Computed values

Within r²SCAN, Hf6BAs2 (P-62m, No. 189) is found to have a ρλ along the worst axis of 109 ×10⁻¹⁶ Ω m².

CuPd8Si2 (C2/m, No. 12) was studied in r²SCAN, where its ħω_p equals 4.52 eV, its √⟨v_F²⟩ equals 5.68 ×10⁵ m/s, its ρλ equals 14.5 ×10⁻¹⁶ Ω m², its minimum plasma frequency equals 4.24 eV, its maximum plasma frequency equals 4.81 eV and its best-axis ρλ equals 13.1 ×10⁻¹⁶ Ω m².